Computed values

formula & space group & case & method & remark & result \\
\hline
Ta$_{3}$CrGa$_{2}$C$_{2}$ & P3m1 & - & r2SCAN & - & states at Fermi level with spin-orbit coupling 0.36 per eV per atom \\
SrLaPt$_{6}$P$_{2}$ & P2/m & - & r2SCAN & - & net moment 0.00 μB/atom \\
MgCu$_{5}$Zn$_{7}$ & Imm2 & - & r2SCAN & - & energy of formation -0.12 eV/atom \\
HfTiIrPd & F-43m & - & r2SCAN & - & electrons per atom (filled shells, Hf 5d) 3.0; band centre from the Fermi level (filled shells, Hf 5d) -3.43 eV; electrons per atom (filled shells, Ti 3d) 2.8; band centre from the Fermi level (filled shells, Ti 3d) -2.43 eV; electrons per atom (filled shells, Ir 5d) 7.9; band centre from the Fermi level (filled shells, Ir 5d) -3.71 eV \\
hafnium disulfide & R$\bar{3}$m & - & r2SCAN+D3(BJ) & - & volume 22.7 Å³/atom \\
Cu$_{2}$Cr$_{3}$TaS$_{8}$ & R$\bar{3}$m & spins up-up-down & r2SCAN & - & density of states within about 0.4 eV of the Fermi level 0.098 states/eV per atom; spin polarisation near the Fermi level 4.40 %; largest spin moment on one atom 2.697 μB; energy relative to the parallel start 18.70 meV per Cr atom \\
Tl$_{2}$MnCl$_{4}$ & P2$_{1}$/m & - & r2SCAN+U+rVV10 & - & Curie Weiss temperature -4.8 K \\
Cd$_{2}$SSe & I2$_{1}$2$_{1}$2$_{1}$ & Sb substituting for S ($\mathrm{Sb_{S}}$) (site 1 of 2), 1 in 8 & r2SCAN & doubtful & net spin moment of the cell 0.333 μB; largest spin moment on one atom 0.107 μB \\
TlPTeO$_{5}$ & P$\bar{1}$ & at 300 K & r2SCAN & - & frequency below which heat is carried in 100 nm grains (50%) 81 cm-1; frequency below which heat is carried in 100 nm grains (90%) 408 cm-1 \\
Y$_{6}$As$_{2}$TeSe$_{3}$ & C2/m & - & HSE06 & - & theoretical band gap with spin-orbit coupling 0.00 eV \\
ZnScAlSe2Te2 & C2 & - & PET-MAD-S 1.6 (machine-learned potential) & - & energy of formation -0.96 eV/atom \\
BaSn2Te3 & P-3m1 & - & DD-RSH-CAM & - & theoretical band gap 1.05 eV \\
Cs$_{2}$Zn$_{3}$PuF$_{12}$ & R$\bar{3}$m & - & r2SCAN & - & sizes of spin moments (with spin-orbit coupling, Pu) 3.34 μB; net spin moment (with spin-orbit coupling) 3.81 μB per formula unit \\
lithium tellurate & P4$_{1}$22 & positive charge carriers (holes) & r2SCAN+SOC & The holes are so heavy that they may hop rather than move in bands, which the calculation assumes & Seebeck coefficient at 900 K (doping 1e+18 per cm³) 869 μV/K; Seebeck coefficient at 900 K (doping 1e+19 per cm³) 671 μV/K; Seebeck coefficient at 900 K (doping 1e+20 per cm³) 473 μV/K; Seebeck coefficient at 900 K (doping 1e+21 per cm³) 275 μV/K \\
Sr$_{8}$Ga$_{16}$S$_{31}$ & P1 & - & r2SCAN & - & energy of formation -1.35 eV/atom \\
Cs$_{3}$K$_{2}$TlF$_{6}$ & C2/m & - & r2SCAN & - & mean Bader charge (Cs) 0.88 e; mean Bader charge (K) 0.88 e; mean Bader charge (Tl) 0.82 e; mean Bader charge (F) -0.87 e \\